Simulation summary

With r2SCAN, we obtain for Sr8Mg2In (#44) a quadrupole coupling size (In) of 124 MHz and a highest NQR line (In) of 20.6 MHz.
Calculations on ordered Mg0.5Zn0.5Se0.5S0.5 (#1) (on the lattice of MgCdSeS) with PBEsol yield a lowest optical phonon at the zone centre (negative if imaginary) of 62.56 cm⁻¹.
Calculations on P6_3mc GaN (11-20)/P4_2/mbc SeO2 (100) with r²SCAN+rVV10 with HSE06 band edges yield a valence offset (film less substrate) of 2.45 eV and a conduction offset (film less substrate) of 0.627 eV.
With r²SCAN+rVV10, we obtain for a film of R-3m RbSmS2 (0001) on Fm-3m MgO (100) a work of separation of 0.156 J/m², a shortest distance across of 3.62 Å and an interface dipole of -0.140 eV.
With r2SCAN, we obtain for HfTi4N6 (#63) a bulk modulus of 267 GPa.
Calculations on FrCuPuS3 (#63) with r²SCAN+rVV10 yield an other spins edge below the valence band top of 0.39 eV and an other spins edge above the conduction band bottom of 1.32 eV.
With r2SCAN, we obtain for 193Ir Mössbauer spectroscopy of MnFe4Ir15 (#123) a mean isomer shift against Ir metal of 0.40 mm/s.
With r2SCAN, we obtain for CsInZnSe2 (#67) an energy of formation of -0.80 eV/atom.
With r2SCAN, we obtain for CoPt2Si6 (#164) a phonon-limited resistivity at 300 K of 13.7 μΩ cm.
Calculations on La4Ir3 (C2/m) with r2SCAN yield a reflectance (450 nm) of 44 %, a reflectance (550 nm) of 44 %, a reflectance (633 nm) of 43 % and a reflectance (650 nm) of 43 %.
With r2SCAN, we obtain for Sr3Cu2O5 (#71) a vibrational free energy (50 K) of 49 meV/atom, a vibrational free energy (100 K) of 47 meV/atom, a vibrational free energy (200 K) of 36 meV/atom, a vibrational free energy (298 K) of 15 meV/atom, a vibrational free energy (600 K) of -87 meV/atom and a vibrational free energy (1000 K) of -280 meV/atom.
Calculations on Ta6Mo (#12) with r2SCAN yield an absorption of a small sphere in water (400 to 700 nm) of 15 μm²/μm³ and an absorption of a small sphere in water (700 to 1350 nm) of 5.2 μm²/μm³.
Calculations on the (332) surface plane of Mo2B (#87) with r2SCAN yield a surface energy of 3.30 J/m2.
Calculations on La2Pd4Al3Si (#115) with r2SCAN yield a states at the Fermi level of 0.64 per eV per atom.
With r²SCAN+rVV10 with HSE06 band edges, we obtain for R-3 ZnSnF6 (01-12)/R-3m RbSmS2 (10-14) (remark: 4f levels left out) a valence offset (film less substrate) of -5.88 eV and a conduction offset (film less substrate) of -2.64 eV.
With r2SCAN, we obtain for CaV2Al4 (#139) a nearest neighbours (V–V) of 2.65 Å, a nearest neighbours (Al–Al) of 2.70 Å and a nearest neighbours (Ca–Al) of 2.90 Å.
With r²SCAN-L, we obtain for ZrTl3Cd3 (R-3m) (1 + 1 superlattice) a theoretical band gap of 0.00 eV.
With r2SCAN, we obtain for Sc2CuAuC (#123) a states at Fermi level with spin-orbit coupling of 0.51 per eV per atom.
With r²SCAN+rVV10, we obtain for FrLiMnSe2 (#119) a mean electron mass of 1.20 m_e.
With r2SCAN, we obtain for BaEu(OH)2Cl2 (#156) a distance to the next valence band of its spin of 0.03 eV.
With r²SCAN shifted to the HSE06 gap, we obtain for Ca7CoN6 (#60) a refractive index at long wavelengths of 2.46, an electronic permittivity of 6.06, a refractive index at 589 nm of 2.84, a birefringence at long wavelengths of 0.052, a birefringence at 589 nm of 0.159 and an onset of direct absorption at 1 per μm of 2.15 eV.
With RPBE, we obtain for the (001) surface plane of Mg3Pd20Si6 (#139) an adsorption energy of H by RPBE of -0.23 eV.
With PBEsol, we obtain for Cs2CaZn2S4 (C2/m) (-1% uniaxial strain along [010]) a theoretical smallest direct gap of 2.525 eV.
With r2SCAN, we obtain for NbCo4Ni (#216) a field gradient Vzz (Nb) of 0.00 ×10²¹ V/m², a field gradient Vzz (Co) of -5.22 ×10²¹ V/m², a field gradient's asymmetry (Co) of 0.00, a quadrupole coupling size (Co) of 53.0 MHz, a highest NQR line (Co) of 11.4 MHz and a field gradient Vzz (Ni) of 0.00 ×10²¹ V/m².
Calculations on the TiAl (101)/SrHfO3 (001) interface with r²SCAN+rVV10 with HSE06 band edges yield an electron barrier of 0.98 eV.
With r²SCAN+SOC, we obtain for La2MgFeC (#123) a magnetic anisotropy constant of -0.71 MJ/m³ and a magnetic anisotropy energy of -0.51 meV per magnetic atom.
With r²SCAN+rVV10, we obtain for TlLuSe2 (#166) an electrons per atom (filled shells, Tl 6s) of 1.9, a band centre from the valence band top (filled shells, Tl 6s) of -5.14 eV, an electrons per atom (filled shells, Tl 6p) of 0.9, an electrons per atom (filled shells, Lu 5d) of 1.9, an electrons per atom (filled shells, Lu 4f) of 14 and a band centre from the valence band top (filled shells, Lu 4f) of -5.20 eV.
With r2SCAN, we obtain for Zr2Se3 (#15) an elastic constant (C46) of 26.1 GPa.
Calculations on Mg on La's site in La3YO6 (Ia-3) (in the growth that favours it most) with r²SCAN with HSE06 band edges yield a formation energy with Fermi level at valence band top (charge +1) of 1.83 eV, a formation energy with Fermi level at valence band top (charge 0) of 2.82 eV and a formation energy with Fermi level at valence band top (charge -1) of 3.91 eV.
With r²SCAN+U, we obtain for InCrO3 (#148) a density of 6.36 g/cm³.
Calculations on Li2BaSnO4 (#121) with rigid-ion Morse (force field) yield a shear modulus (Hill average) of 21.14 GPa, a Young's modulus (Hill average) of 57.58 GPa, an elastic constant C11 of 131.7 GPa, an elastic constant C12 of 66.52 GPa, an elastic constant C13 of 36.05 GPa and an elastic constant C33 of 99.50 GPa.
With RPBE, we obtain for the (310) surface plane of La5CoS4 (#87) an adsorption energy of N by RPBE of -1.47 eV.